DFT results

When Sr3Ca3As4P2 in P-62m, No. 189 is calculated with MS-B86bl, the unit cell volume is 345.8 Å³ and the number of formula units Z is 1.
We ran WC on ordered Mg0.25Cd0.5Hg0.25Te in Cm, No. 8 and found that its unit cell volume (16 atoms) is 550.4 Å³.
We ran r2SCAN+rVV10 on YScCl6 in R3, No. 146 and found that its unit cell volume (hexagonal axes) is 662.9 Å³ and its number of formula units Z is 3.
We ran DFT (r2SCAN) on WMoO3N in Pc and found that its unit cell volume is 137.2 Å³, its number of atoms in the cell is 12 and its volume per atom is 11.43 Å³.
When Pd4NiCoSn2 in Pmmm, No. 47 is calculated with SevenNet-0 (machine-learned potential), the unit cell volume is 123.5 Å³, the number of formula units Z is 1 and the volume per atom is 15.43 Å³.
We ran MACE-MPA-0 (machine-learned potential) on Sr2RuAlO6 in Fm-3m, No. 225 (remark: not the ground state) and found that its unit cell volume is 471.4 Å³ and its number of atoms in the cell is 40.
We ran DFT (r2SCAN) on dysprosium metaborate in C2, No. 5 and found that its unit cell volume is 235.0 Å³ and its number of atoms in the cell is 20.
We ran MACE-MPA-0+D3(BJ) (machine-learned potential) on CaPbZrTiO6 in Pm, No. 6 and found that its unit cell volume is 139.0 Å³ and its number of formula units Z is 1.
When CdSnSe2 in P4/mmm, No. 123 is calculated with DFT-PBEsol, the unit cell volume is 96.92 Å³, the number of formula units Z is 1 and the volume per atom is 24.23 Å³.
When CsPSO6 in P2_1/m, No. 11 is calculated with DFT (r2SCAN), the unit cell volume (18 atoms) is 268.0 Å³.
We ran DFT (r2SCAN) on Hf2Ti4AgSb in Pm and found that its unit cell volume is 148.0 Å³, its number of formula units Z is 1 and its volume per atom is 18.50 Å³.
We ran MACE-MPA-0 (machine-learned potential) on ordered Sn0.4Si0.6 in Imm2, No. 44 and found that its unit cell volume is 516.7 Å³ and its number of atoms in the cell is 20.
We ran HSE06+D3 on Ba2BiInS5 in Cmc2_1, No. 36 and found that its unit cell volume (36 atoms) is 938.2 Å³ and its volume per atom is 26.06 Å³.
When CoNi3SiPb3 in Pm, No. 6 is calculated with MACE-MPA-0 (machine-learned potential) (remark: doubtful: it relaxed to a cell whose proportions differ from the given one's by over 8%), the unit cell volume (Z = 1) is 144.0 Å³.
We ran DFT (r2SCAN) on dimolybdenum trisulfide in P2_1/m, No. 11 and found that its unit cell volume is 167.1 Å³ and its number of atoms in the cell is 10.
When YSc5S6 in C2/m is calculated with DFT (r2SCAN), the unit cell volume (24 atoms) is 438.2 Å³.